DFT results

## Ga₄GeSb₂Se (I4̄2m)
DFT-PBEsol results
cell volume: 417.6 Å³
number of formula units Z: 2
volume per atom: 26.10 Å³

## Ni₇Rh₃ (C2/m)
DFT (r2SCAN) results
remark: doubtful
cell volume (Z = 2): 234.4 Å³

## AlCsO₄Si (P6₃)
SevenNet-l3i5 (machine-learned potential) results
cell volume (Z = 2): 232.5 Å³

## ordered Sr₀.₅Ba₀.₅ZrO₃ (Amm2)
DFT (r2SCAN) results
cell volume (20 atoms): 291.4 Å³